Simulation summary

compound & space group & theory & result \\
\hline
Pd$_{12}$Y$_3$Ca & P4/mmm & r²SCAN & energy above hull 13 meV/atom; cohesive energy 4.77 eV/atom; states at Fermi level 0.49 per eV per atom; unenhanced Sommerfeld coefficient 18.4 mJ/(mol K²); density 9.58 g/cm³ \\
Sc4Pt7Ga6 & Im-3m & r²SCAN & energy above hull 0.0 meV/atom; cohesive energy 5.38 eV/atom; states at Fermi level 0.28 per eV per atom; unenhanced Sommerfeld coefficient 11.4 mJ/(mol K²); density 11.68 g/cm³; formation energy with spin-orbit coupling -1.078 eV/atom \\
Pd$_3$Se & Cmcm & PBEsol+DMFT & electronic heat capacity coefficient γ 2.624 mJ/(mol K²) \\
cubic double perovskite TaScBa$_2$O$_6$ & - & PET-OMAD-S (machine-learned potential) & lowest optical phonon at the zone centre (negative if imaginary) 94.93 cm⁻¹; mean linear thermal expansion coefficient at 300 K 8.072 10⁻⁶/K; mean Grüneisen parameter at 300 K 1.496; heat capacity at constant pressure at 300 K 208.9 J/(mol K); entropy at 298.15 K 243.4 J/(mol K) \\
Pt$_6$Ni$_2$Ta & C2/m & r²SCAN & energy above hull 50 meV/atom; cohesive energy 6.08 eV/atom; states at Fermi level 0.84 per eV per atom; unenhanced Sommerfeld coefficient 17.73 mJ/(mol K²); density 18.75 g/cm³; formation energy with spin-orbit coupling -0.364 eV/atom \\
AuLa$_2$Ge & P2$_1$/m & r²SCAN & energy above hull 49 meV/atom; cohesive energy 4.69 eV/atom; states at Fermi level 0.70 per eV per atom; unenhanced Sommerfeld coefficient 6.60 mJ/(mol K²); density 8.14 g/cm³; formation energy with spin-orbit coupling -0.910 eV/atom \\
HfCo$_2$Si$_2$ & I4/mmm & PBEsol+DMFT & electronic heat capacity coefficient γ 7.370 mJ/(mol K²) \\
BaLa2WO7 & P21/c & r²SCAN & vibrational entropy (50 K) 25 J/(mol K); vibrational entropy (100 K) 79 J/(mol K); vibrational entropy (200 K) 183 J/(mol K); vibrational entropy (298 K) 264 J/(mol K); vibrational entropy (600 K) 434 J/(mol K); vibrational entropy (1000 K) 570 J/(mol K) \\
SnPd$_4$Ba$_2$As$_3$ & P$\bar{4}$m2 & r²SCAN & energy above hull 56 meV/atom; cohesive energy 4.03 eV/atom; states at Fermi level 0.54 per eV per atom; unenhanced Sommerfeld coefficient 12.8 mJ/(mol K²); density 7.93 g/cm³; formation energy with spin-orbit coupling -0.794 eV/atom \\
SnPtPd$_3$ & Pnma & r²SCAN & energy above hull 15 meV/atom; cohesive energy 4.64 eV/atom; states at Fermi level 0.38 per eV per atom; unenhanced Sommerfeld coefficient 4.50 mJ/(mol K²); density 13.27 g/cm³; formation energy with spin-orbit coupling -0.379 eV/atom \\
ScO & Pmmn & r²SCAN, harmonic, at constant volume & harmonic heat capacity at 298 K by r2SCAN 40.4 J/(mol K) \\
CdInPSe & R3m & r²SCAN+rVV10 & vibrational entropy (50 K) 26.0 J/(mol K); vibrational entropy (100 K) 60.8 J/(mol K); vibrational entropy (200 K) 113.6 J/(mol K); vibrational entropy (298 K) 149.6 J/(mol K); vibrational entropy (600 K) 216.8 J/(mol K); vibrational entropy (1000 K) 267.2 J/(mol K) \\